Simulation summary

Within DFT (r2SCAN), trigonal Ni2GaSn2 (space group No. 164) is found to have a volume of the unit cell of 83.80 Å³, a number of formula units Z of 1 and a volume per atom of 16.76 Å³.

hexagonal ZrS (space group No. 194) was studied in DFT-LDA, where its volume of the unit cell (4 atoms) equals 67.12 Å³ and its volume per atom equals 16.78 Å³.

Within PET-OMat-S (machine-learned potential), IrPtPd2Si4 (space group Pm) is found to have a volume of the unit cell of 120.0 Å³ and a number of formula units Z of 1.

orthorhombic Sr3TaN3 (space group No. 63) was studied in SevenNet-0+D3(BJ) (machine-learned potential), where its volume of the unit cell (28 atoms) equals 544.5 Å³.

tetragonal MnAlSi (space group No. 129) was studied in PET-OMat-S (machine-learned potential), where its volume of the unit cell equals 83.62 Å³, its number of formula units Z equals 2 and its volume per atom equals 13.94 Å³.

orthorhombic TlOBr (space group No. 59) was studied in HSE06+D3, where its volume of the unit cell (Z = 2) equals 132.7 Å³ and its volume per atom equals 22.11 Å³.

CsCl-type NaBr was studied in MACE-MPA-0 (machine-learned potential), where its volume of the unit cell (2 atoms) equals 51.60 Å³.

wurtzite CuH was studied in DFT (PBE), where its volume of the unit cell (Z = 2) equals 32.44 Å³.

Nb2CN (space group P-6m2) was studied in DFT (PBEsol), where its volume of the unit cell (8 atoms) equals 85.62 Å³.

Within DFT (r2SCAN), CeOsPN (space group P4/nmm) is found to have a volume of the unit cell (8 atoms) of 127.2 Å³.

tetragonal NbW2Al (space group No. 141) was studied in DFT (r2SCAN), where its volume of the unit cell (32 atoms) equals 515.8 Å³.

Within SevenNet-l3i5 (machine-learned potential), rhombohedral Zn3Mg2STe4 (space group No. 160) is found to have a volume of the unit cell (hexagonal axes) of 885.9 Å³ and a number of atoms in the cell of 30.

tetragonal LiTiPt2 (space group No. 139) was studied in DFT (r2SCAN), where its volume of the unit cell equals 113.4 Å³ and its number of atoms in the cell equals 8.

Within rVV10, PbZnO2 (space group P4mm) is found to have a volume of the unit cell of 66.33 Å³ and a number of formula units Z of 1.

Within DFT (r2SCAN), orthorhombic Zr6Co2Pd (space group No. 71) is found to have a volume of the unit cell (Z = 4) of 696.2 Å³.

Ta8Nb2Pd (space group C2/m) was studied in PET-OMat-S (machine-learned potential), where its volume of the unit cell equals 395.8 Å³ and its number of atoms in the cell equals 22.